Computed values

Within r2SCAN meta-GGA, MgZrSb (space group Pnma, No. 62) is found to have a V/N of 23.7 A^3/atom.
Within r2SCAN meta-GGA, Mo2Rh3Ir3 (space group Pm, No. 6) is found to have a V/N of 14.2 A^3/atom.
Within r2SCAN+rVV10, CsLiZrSe3 (space group P21/m) is found to have an E_form of -1.59 eV/atom.
Within r2SCAN meta-GGA, CaNi3ZnAl (space group P2/m, No. 10) is found to have a CIELAB lightness of 81, a CIE a* of -1, a colour coordinate b* of 4 and a chroma C* of 4.